Crystal, Symmetry, Functional, Result
cubic Ag7Se, "Fm-3m, No. 225", r²SCAN, volume of the conventional unit cell 571.2 Å³; number of atoms in the cell 32
tetragonal Zr3Nb4Zn, "P4/mmm, No. 123", r²SCAN, volume of the conventional unit cell (Z = 1) 154.9 Å³
LaPo, Fm-3m, TM, volume of the conventional unit cell (8 atoms) 284.2 Å³; volume per atom 35.52 Å³
Ni2AuCu, Cmmm, PBEsol, volume of the conventional unit cell 98.93 Å³; number of atoms in the cell 8
tetragonal KScHf2O6, "I-42m, No. 121", PBE, volume of the conventional unit cell 254.7 Å³; number of formula units Z 2
monoclinic Ba5SrPt3, "P2/m, No. 10", r²SCAN, volume of the conventional unit cell 767.3 Å³; number of formula units Z 2
monoclinic Cu6Sn5, -, vdW-DF2, volume of the conventional unit cell (Z = 4) 924.9 Å³
orthorhombic Cd6S5Se, "C222, No. 21", PET-OMat-S (machine-learned potential), volume of the conventional unit cell (Z = 2) 641.9 Å³
tetragonal IrNiSn4, "P4/mmm, No. 123", r2SCAN+rVV10, volume of the conventional unit cell 122.9 Å³; number of formula units Z 1
triclinic BaB2SiSe6, "P1, No. 1", r²SCAN, volume of the conventional unit cell (10 atoms) 228.4 Å³; volume per atom 22.84 Å³
monoclinic CaThI2Br4, "C2, No. 5", r2SCAN+D3(BJ), volume of the conventional unit cell 621.0 Å³; number of atoms in the cell 16; volume per atom 38.81 Å³
cubic Sn(BF4)2, "Fm-3m, No. 225", HSE06+D3, volume of the conventional unit cell (Z = 4) 739.6 Å³
tetragonal BaGa3Al4, "P4/mmm, No. 123", PBEsol, volume of the conventional unit cell 164.7 Å³; number of formula units Z 1; volume per atom 20.59 Å³
trigonal Au2AgInSb, "P3m1, No. 156", r²SCAN, volume of the conventional unit cell 112.7 Å³; number of atoms in the cell 5
orthorhombic YAlGeO5, "Pbam, No. 55", r²SCAN, volume of the conventional unit cell (Z = 4) 338.2 Å³
orthorhombic K2BaInAs2, "Pmc2_1, No. 26", r2SCAN+rVV10, volume of the conventional unit cell 384.5 Å³; number of atoms in the cell 12
triclinic CsRbPtGe2, "P-1, No. 2", r2SCAN+rVV10, volume of the conventional unit cell 305.8 Å³; number of atoms in the cell 10
trigonal LaSc2In3N6, "P3m1, No. 156", r²SCAN, volume of the conventional unit cell (12 atoms) 156.8 Å³
tetragonal Sr3CaMn2FeO10, "I4mm, No. 107", r²SCAN, volume of the conventional unit cell 393.7 Å³; number of formula units Z 2
trigonal CuIn2, "P-3m1, No. 164", PBEsol, volume of the conventional unit cell (3 atoms) 60.14 Å³; volume per atom 20.05 Å³
triclinic SnCd2ZnSe4, "P1, No. 1", PET-OMAD-S+D3(BJ) (machine-learned potential), volume of the conventional unit cell 402.5 Å³; number of formula units Z 2
Hg2IBr, I4mm, r2SCAN+D4, volume of the conventional unit cell (8 atoms) 268.8 Å³; volume per atom 33.60 Å³
rhombohedral SrAg4P2, "R-3m, No. 166", PBEsol, "volume of the conventional unit cell (hexagonal axes, Z = 3) 399.6 Å³"
cubic Ba2SnPbO6, "Fm-3m, No. 225", r²SCAN, volume of the conventional unit cell (40 atoms) 599.6 Å³